Crystal; Space group; System; Functional; Remark; Result
La6C2N; C2/m; -; r²SCAN+rVV10; -; "ρλ product along the least favorable axis 41.2 ×10⁻¹⁶ Ω m²; current spin polarisation P -9 %"
Mg2PtAg; P4/mmm; -; PBEsol; -; atomic volume 16.4 A^3/atom
Mo3Al4Ge2; C2; -; r2SCAN; -; "spectral reflectance R(λ) at 450 nm 44 %; spectral reflectance R(λ) at 550 nm 41 %; spectral reflectance R(λ) at 633 nm 44 %; spectral reflectance R(λ) at 650 nm 44 %"
YTi2In4; I4/mmm; -; r2SCAN; With all its spins parallel, the crystal lies 16 meV per spin above this order in r2SCAN, which is far more than in the model. So its spins don't follow the model, and none of these values can be relied on; asymptotic Curie temperature 289 K
Rb2TeO2F4; I4/m; -2.4% uniaxial strain along [001]; r2SCAN; -; "unit-cell parameter a 5.960 angstrom; lattice parameter c 9.567 angstrom; ρ 3.973 g/cc; mean distance to the closest neighbouring atom 2.132 angstrom; shortest O–X distance (X in the first shell) 1.805 angstrom; distance from O to its farthest first-shell neighbor 1.805 angstrom"
Li2Pb2CuB4O10; C2/c; -; HSE06; -; theoretical energy gap 4.20 eV
Cd(0001)/LaPO4(010) interface; -; -; r²SCAN+rVV10; this method failed a lab check: a work of adhesion's change between two substrates; "work of separation 0.41 J/m^2; metal–substrate work of adhesion W_a (not exceeding 2σ_metal) 0.41 J/m^2; contact angle (CA) 97 deg"
Sr2RhN; P4/mmm; -; r²SCAN+rVV10; -; average interband ε₂ between 800 and 2500 nm 12
WMo2O6; P42/mnm; -; r²SCAN+U; -; "root-mean-square displacement of W along one axis at 0 K 0.026 angstrom; root-mean-square displacement of Mo along one axis at 0 K 0.031 angstrom; root-mean-square displacement of O along one axis at 0 K 0.054 angstrom"
Li2FeInO4; I-4m2; -; r²SCAN+U; -; K_0 124 GPa
SrPbSe2; C2/m; in the SrSnSe2 lattice; r²SCAN0; -; theoretical energy gap 2.18 eV
FrTiBr3; C2/m; -; r²SCAN+U+rVV10; -; net spin moment 0.00 μB/atom
TlY2BiO7; P21/c; -; r2SCAN; -; formation energy per atom -2.25 eV per atom
GdI4; C2/m; -; r²SCAN+rVV10; -; atomic volume 50.8 A^3/atom
Hf5Zr2C3N4; Cm; S-on-N substitution (site 3 of 4), 1 of 12 replaced; r²SCAN+D3(BJ); -; average DOS within approximately ±0.4 eV of the Fermi level 0.241 states/eV per atom
LaMn2GeP; I4mm; -; r2SCAN; -; "volume dependence of the magnetic moment, ∂ln m/∂ln V 0.61; K 71.2 GPa"